Simulation summary

formula	space group	functional	result
GeSiO4	P2/c	PET-OMAD-S (machine-learned potential)	unit-cell volume (12 atoms) 101.4 Å³
Ca$_{2}$PdPt$_{5}$Al$_{4}$	Cmmm, no. 65	r2SCAN-L	unit-cell volume 428.7 Å³; number of atoms in the cell 24